NbMo2S3Se3 [P3m1]; PBE+D3(BJ); cell volume V: 167.8 Å³; number of formula units Z: 1
CsRb3K2Br6 [Cmmm]; DFT (PBE); unit cell volume (Z = 2): 881.4 Å³